Simulation summary

At the DFT-r2SCAN level, Al1 Cu1 Ga1 Ni1 (F-43m) (remark: metallic, and in good metals electrons carry most of the heat) shows a carrier thermal conductivity at 300 K according to the Wiedemann–Franz law of 110 W/(m·K), a B/G of 2.98, a longitudinal wave speed cL of 5.55 km s⁻¹, a transverse sound velocity of 2.67 km s⁻¹, a vm of 3.00 km s⁻¹, a TD of 387 K and a glass limit of κ_lat of 1.1 W/(m·K). At the DFT-r2SCAN level, As2 Ba1 Ir1 Ni1 (I-4m2) shows a mean Bader atomic volume of barium of 26.1 Å³, a mean Bader atomic volume of nickel of 12.8 Å³, a mean Bader atomic volume of iridium of 21.2 Å³ and a mean Bader atomic volume of arsenic of 22.0 Å³. According to DFT-PBEsol, Ag1 Al6 La1 (P4/mmm) (on the lattice of SrAgAl6) has a calculated band gap of 0.00 eV. According to r²SCAN+SOC, holes in CuZn2AlSe4 (I-42m) has a (PF/τ)_max (300 K, abs(S) ≥ 100 μV/K) of 13 ×10¹⁰ W/(m K² s).